Simulation summary

r²SCAN+rVV10 predicts that monoclinic AgIBr2 (C2/m) has an E above hull of 21 meV/atom, a cohesion energy of 2.14 eV atom⁻¹, a crystal density of 5.41 g/cc and a formation energy with SOC of -0.242 eV atom⁻¹.
r²SCAN+U predicts that triclinic Fe2Cr3O12 (P-1) has an E above hull of 25 meV/atom and a crystal density of 3.28 g/cc.
r2SCAN meta-GGA gives Ba3CaPu2O9 (P-3m1) an E above hull of 17 meV/atom, a cohesion energy of 5.86 eV atom⁻¹, a crystal density of 7.30 g/cc and a formation energy with SOC of -3.229 eV atom⁻¹.
r²SCAN+rVV10 gives trigonal Er2H2IBr3 (P3m1) (remark: 4f levels left out) an E above hull of 7 meV/atom, a crystal density of 6.50 g/cc and a formation energy with SOC of -1.640 eV atom⁻¹.
r2SCAN meta-GGA gives orthorhombic Rb2WF8 (Imm2) an E above hull of 0.0 meV/atom, a cohesion energy of 4.52 eV atom⁻¹, a crystal density of 4.68 g/cc and a formation energy with SOC of -3.011 eV atom⁻¹.
r²SCAN+U gives orthorhombic RbMgFeF6 (Imma) an E above hull of 4 meV/atom and a crystal density of 3.41 g/cc.
r2SCAN meta-GGA gives cubic EuGaF6 (Fm-3m) an E above hull of 58 meV/atom, a cohesion energy of 4.68 eV atom⁻¹ and a crystal density of 4.00 g/cc.
r²SCAN+rVV10 gives monoclinic RbBiBeS3 (P21/m) an E above hull of 70 meV/atom, a cohesion energy of 3.71 eV atom⁻¹, a crystal density of 4.17 g/cc and a formation energy with SOC of -0.909 eV atom⁻¹.
r2SCAN meta-GGA gives rhombohedral Rb3Ru2O6 (R3) an E above hull of 0.0 meV/atom, a cohesion energy of 4.34 eV atom⁻¹ and a crystal density of 4.81 g/cc.
r²SCAN+rVV10 predicts that triclinic CsAgPb2Cl6 (P1) has an E above hull of 77 meV/atom, a cohesion energy of 3.23 eV atom⁻¹, a crystal density of 4.66 g/cc and a formation energy with SOC of -1.364 eV atom⁻¹.
r²SCAN+rVV10 predicts that rhombohedral InSnBr3 (R-3) has an E above hull of 48 meV/atom, a cohesion energy of 2.87 eV atom⁻¹, a crystal density of 4.58 g/cc and a formation energy with SOC of -0.747 eV atom⁻¹.
r²SCAN+U predicts that orthorhombic CaCrF5 (P212121) has an E above hull of 25 meV/atom and a crystal density of 3.47 g/cc.